When HfPd7 in Fm-3m (at 4.5 GPa) is calculated with DFT (r2SCAN), the N(E) within ~0.2 eV of EF is 0.789 states/eV per atom.